Simulation summary

formula, space group, method, volumetric mass density [g cm⁻³], mean nearest-neighbour distance [angstrom], cell parameter a [angstrom], b lattice parameter [angstrom], c [angstrom], conventional unit cell angle β [deg], lab value
Na, "C2/m, No. 12", GGA-PBEsol, 1.050, 3.683, 6.357, 3.722, 9.409, 101.5, "Na (Im-3m): density 970 kg/m³, or 0.97 g/cm³ (at STP)"